Computed values

We ran r2SCAN+rVV10 on Cs3Bi2PuS6 (C2/m) and found that its saturation magnetisation μ_0M_s is 0.16 T.

We ran DFT (r2SCAN) on K3Am(PO4)2 (P21/m) and found that its saturation magnetisation μ_0M_s is 0.35 T.

We ran DFT (r2SCAN) on CuMgF6 (P312) and found that its saturation magnetisation μ_0M_s is 0.13 T.

When VIr2Pd (Amm2) is calculated with DFT (r2SCAN), the saturation magnetisation μ_0M_s is 0.022 T and the spin polarization at E_F is 11 %.

We ran DFT (r2SCAN) on SrY2In2 (P4/mbm) and found that its saturation magnetisation μ_0M_s is 0.092 T and its spin polarization at E_F is 9 %.

When RbNaNp2Br8 (P-1) is calculated with r2SCAN+rVV10, the saturation magnetisation μ_0M_s is 0.21 T.

We ran r2SCAN+U on Tl3Mg2VF9 (P-3m1) and found that its saturation magnetisation μ_0M_s is 0.17 T.

We ran DFT (r2SCAN) on BiNi2O4 (Fd-3m) and found that its saturation magnetisation μ_0M_s is 0.43 T and its spin polarization at E_F is 21 %.

We ran r2SCAN+U on K2UCl5 (Pnma) and found that its saturation magnetisation μ_0M_s is 0.15 T.

When K2SrPuF8 (I-4m2) is calculated with DFT (r2SCAN), the saturation magnetisation μ_0M_s is 0.24 T.

When Ag6MnGeS8 (F-43m) is calculated with DFT (r2SCAN), the saturation magnetisation μ_0M_s is 0.049 T and the spin polarization at E_F is 50 %.

We ran DFT (r2SCAN) on BaNi2Sn (Pmmn) and found that its saturation magnetisation μ_0M_s is 0.017 T and its spin polarization at E_F is 20 %.

When Sc11Mg9Zn4 (Cmmm) is calculated with DFT (r2SCAN), the saturation magnetisation μ_0M_s is 0.002 T and the spin polarization at E_F is -7 %.

We ran DFT (r2SCAN) on Y3Co7Ni2 (R-3m) and found that its saturation magnetisation μ_0M_s is 0.66 T and its spin polarization at E_F is -50 %.

When Ba6NiPd (P-31c) is calculated with DFT (r2SCAN), the saturation magnetisation μ_0M_s is 0.014 T and the spin polarization at E_F is -14 %.

We ran DFT (r2SCAN) on RbCd2F6 (P-31m) and found that its saturation magnetisation μ_0M_s is 0.067 T and its spin polarization at E_F is -100 %.